DFT results

Ca3CoO6 (Fm-3m); PBEsol; volume of the conventional unit cell (Z = 4): 488.4 Å³